Simulation summary

| Formula | Space group | Theory | Result |
|---|---|---|---|
| Zr4Pt2N | Fd-3m, cubic | r2SCAN meta-GGA | bulk modulus K at T = 300 K 177 GPa; heat capacity at constant pressure (T = 300 K) 163.8 J/(mol K); specific heat c at T = 300 K 0.213 J g⁻¹ K⁻¹; electronic heat capacity 2.1 J/(mol K) |
| ScB2C2 | Pbam, orthorhombic | r2SCAN meta-GGA | bulk modulus K at T = 300 K 168 GPa; heat capacity at constant pressure (T = 300 K) 67.5 J/(mol K); specific heat c at T = 300 K 0.744 J g⁻¹ K⁻¹; electronic heat capacity 0.5 J/(mol K) |
| Ruddlesden–Popper Sr3Ti2O7 | - | r2SCAN meta-GGA | bulk modulus K at T = 300 K 143 GPa; heat capacity at constant pressure (T = 300 K) 254 J/(mol K); specific heat c at T = 300 K 0.540 J g⁻¹ K⁻¹ |